First-principles data

Crystal; Functional; mh (∥ ab) [m_0]; Hole eff. mass (c direction) [m_0]
CuSiO₃·H₂O dioptase; r2SCAN meta-GGA; 10; 8.7